derived from HSE06, and from the study of doping limits (r2SCAN+rVV10, against HSE06's band edges) gives Cu2CdSiTe2S2 (#42) a doping-limit window width of 0.75 eV.

derived from HSE06, and from the study of doping limits (r2SCAN+rVV10, against HSE06's band edges) predicts that Zn3BeTe4 (#215) has a doping-limit window width of 2.41 eV.

derived from HSE06, and from the study of doping limits (r2SCAN, against HSE06's band edges) predicts that Zn6PdO8 (#225) has a doping-limit window width of 0.81 eV.